compound & space group & method & remark & result \\
\hline
Ta2CrC3 & Immm & LDA & another spin order may be lower & net moment 1.68 μB/formula unit \\
manganese ditelluride & Pa-3 & PBE & other calculations of this phase find no net moment & net magnetic moment 3.13 μB/formula unit \\
BaPb$_3$O$_4$ & P-3m1 & r2SCAN+rVV10 & - & net moment 0.00 μB/formula unit \\
K$_2$Li$_3$MnS$_4$ & Ibam & r²SCAN & - & net magnetic moment 0.00 μB/formula unit \\
Fe3AsO4F3 & R3 & PBE+U & - & net magnetic moment 0.00 μB/formula unit \\
PbCu$_2$O$_2$ & P2$_1$/c & r²SCAN & - & magnetic moment per formula unit 0.00 μB \\
Sr$_2$AlSn$_3$ & R3m & r²SCAN & - & total magnetic moment 0.00 μB per formula unit \\
CaAuI & P4/nmm & optB86b-vdW & - & magnetic moment 0.00 μB per formula unit \\